Computed values

When Cl4 Cs1 O2 Re1 (P2₁/c) is calculated with DFT-r2SCAN, the effective hole mass along a direction 16° from the a axis is 6.9 m_e, the hole effective mass along [010] is 18 m_e and the effective hole mass along a direction tilted 16° from the normal to the a–b plane is 20 m_e.
When Ag1 Al1 Mg2 Se4 (I4̄2m) is calculated with DFT-PBEsol, the heat of formation is -0.90 eV per atom.
We ran DFT-r2SCAN on kagome FeSn (P6/mmm) (at 600 K) and found that its median phonon MFP for thermal transport is 8.1 nm, its median group velocity of heat-carrying phonons is 2.2 km/s and its median lifetime of the phonons responsible for heat conduction is 3.6 ps.
When the 189Os Mössbauer resonance in B2 Gd1 Os2 (Fddd) is calculated with DFT-r2SCAN, the Os IS (vs. 189Ir source) is -0.87 mm/s.